DFT results

Formula  Symmetry  Method  Isotropic Eliashberg T_c (r2SCAN) [K]
Ru3Pt  No. 187  isotropic Eliashberg theory in r2SCAN  0.4